First-principles data

* Cu2Se (copper(I) selenide) [Pn-3m]: DFT-LDA cell volume V 132.0 Å³, number of formula units Z 2
* NpFe2 [Fd-3m]: DFT (PBEsol) unit-cell volume (Z = 8) 314.8 Å³
* Ni5Al2 [R-3m]: SevenNet-0 (machine-learned potential) unit cell volume (hexagonal axes) 240.9 Å³, number of atoms in the cell 21, volume per atom 11.47 Å³
* Ti4Te5 [C2/m]: r²SCAN+rVV10 cell volume (108 atoms) 2674 Å³
* RuTi [R-3m]: DFT (r2SCAN) cell volume V (hexagonal axes, 6 atoms) 86.73 Å³
* B2 TiRe: r²SCAN+SOC volume of the unit cell (2 atoms) 29.95 Å³
* Zr3TiO8 [Cmmm]: MACE-MPA-0 (machine-learned potential) conventional cell volume 303.6 Å³, number of atoms in the cell 24
* KNiP3O9 [R3]: DFT (PBE) volume of the conventional unit cell (hexagonal axes, 42 atoms) 640.3 Å³